Simulation summary

crystal  symmetry  system  theory  result
BaYb2Sb2  P-3m1  121Sb Mössbauer spectrum  r²SCAN+rVV10  δIS (Sb, rel. to InSb) 1.52 mm/s; signed quadrupole coupling constant (QCC) of Sb -0.73 mm/s; Sb-site Vzz 1.67 ×10²¹ V/m²; Sb-site field-gradient asymmetry parameter 0.00
Hf4PdAg  Cmmm  -  PBEsol+DMFT  largest long-lived d-shell local moment in the paramagnetic state 0.009 μ_B; highest instantaneous on-site magnetic moment of the d electrons 0.760 μ_B; quasi-particle mass in units of the bare band mass 1.003
AgMg2AlSe4  I-42m  Ag_Mg center  HSE06  donor level (+/0) above Ev 0.03 eV; donor level (+/0) below Ec 2.88 eV; acceptor level (0/−) above Ev 0.71 eV; acceptor level (0/−) below Ec 2.19 eV
C14H12CuN2O10  P-1  -  r²SCAN+rVV10  copper site moment 0.68 μ_B
AgBi2PuO8  C2/m  -  r2SCAN  Ag-site Vzz -2.99 ×10²¹ V/m²; Ag-site field-gradient asymmetry parameter 0.94; Bi-site Vzz 15.6 ×10²¹ V/m²; Bi-site field-gradient asymmetry parameter 1; magnitude of the Bi quadrupole coupling constant 160 MHz; max. NQR freq. (Bi) 24.3 MHz
MgCrRu2  P4/mmm  -  r2SCAN  unscreened Drude plasma energy 4.51 eV; smallest principal Drude plasma energy ħω_p 2.18 eV; lowest plasmon energy 13.50 eV; LSPR quality factor −ε′/ε″ (λ = 633 nm) 0.05; percentage of solar radiation absorbed by an opaque slab 35 %; light transmittance τv of a 10 nm layer 12 %
LiFeSi2O6  P21/c  -  r²SCAN+U  Li rms displacement from equilibrium along a, ⟨u_a²⟩^(1/2), at 298 K 0.128 angstrom; b-axis RMS displacement of Li at 298 K 0.125 angstrom; rms displacement of Li along c at 298 K 0.111 angstrom; Fe rms displacement from equilibrium along a, ⟨u_a²⟩^(1/2), at 298 K 0.066 angstrom; b-axis RMS displacement of Fe at 298 K 0.068 angstrom; rms displacement of Fe along c at 298 K 0.064 angstrom
MgSn2I6  C2/m  -  HLE17  orientationally averaged effective hole mass (harmonic average) 1.403 mₑ